Simulation summary

| Compound | Space group | Method | WF [eV] |
|---|---|---|---|
| W5Mo (100) | Cmmm | r2SCAN+rVV10 | 4.9 |